Computed values

compound, symmetry, functional, remark, result
FeSi-type OsSi, P213, revTPSS, -, volume of the conventional unit cell (Z = 4) 105.7 Å³; volume per atom 13.21 Å³
HfSnO₄, P-4m2, SevenNet-0 (machine-learned potential), -, unit cell volume (6 atoms) 69.99 Å³; volume per atom 11.67 Å³
scheelite-type ZrSiO₄, -, PET-OMat-S (machine-learned potential), -, cell volume V (24 atoms) 241.7 Å³
PtTi, C2/m, GGA-PBEsol, -, unit cell volume 122.2 Å³; number of formula units Z 4
YAlGeO₅, Pbam, r²SCAN, -, unit cell volume (32 atoms) 338.6 Å³; volume per atom 10.58 Å³
Y₂ZrRh₃, P-3m1, GGA-PBEsol, -, volume of the conventional unit cell (6 atoms) 111.9 Å³; volume per atom 18.65 Å³
Cr4CoGaGe2, I4/mcm, r²SCAN, -, conventional cell volume (32 atoms) 449.6 Å³
Mo₃P₂, P4/mbm, LAK, -, unit cell volume (Z = 2) 144.3 Å³
La₂Ni₄AlSi₃, P-4m2, r²SCAN, -, unit cell volume 163.8 Å³; number of formula units Z 1
CeC, Fm-3m, PBE+D3, -, cell volume V 136.8 Å³; number of atoms in the cell 8
NiGe, P213, r²SCAN, -, cell volume 101.9 Å³; number of formula units Z 4
CuRhO₂, P6₃/mmc, r²SCAN, -, cell volume (8 atoms) 93.52 Å³; volume per atom 11.69 Å³
HfS₂, P4₂/nmc, GGA-PBE, -, unit cell volume (Z = 2) 122.7 Å³
LuNi₄Sn, F-43m, GGA-PBEsol, -, volume of the unit cell (Z = 4) 327.4 Å³
Sc₃SbBi₂, P-3m1, GGA-PBEsol, -, volume of the conventional unit cell (6 atoms) 153.7 Å³; volume per atom 25.62 Å³
Cs2Tl2Al3F13, P2/m, r²SCAN+rVV10, -, unit cell volume 330.0 Å³; number of atoms in the cell 20; volume per atom 16.50 Å³
Zr₇C₃Se₆, C2/m, r²SCAN, -, volume of the unit cell (Z = 2) 611.8 Å³
HfN, P6₃/mmc, r²SCAN, -, cell volume 46.45 Å³; number of atoms in the cell 4
NaAgZn2F6, P4/mmm, r²SCAN, -, unit cell volume 126.7 Å³; number of atoms in the cell 10; volume per atom 12.67 Å³
WZnAl2, I4/mmm, MACE-MPA-0 (machine-learned potential), -, conventional cell volume (Z = 2) 114.5 Å³; volume per atom 14.32 Å³
Ba₂CN₂BrCl, P1, GGA-PBEsol, doubtful: it relaxed to a cell whose proportions differ from the given one's by over 8%, volume of the conventional unit cell (7 atoms) 175.8 Å³
Pt₃Se₂, R32, r²SCAN, -, volume of the conventional unit cell (hexagonal axes) 282.3 Å³; number of atoms in the cell 15
face-centered cubic Ni, -, r²SCAN, -, conventional cell volume 42.16 Å³; number of atoms in the cell 4; volume per atom 10.54 Å³
NbWV₂Ge₈, Pmmm, PBE+rVV10L, -, unit cell volume (Z = 1) 185.0 Å³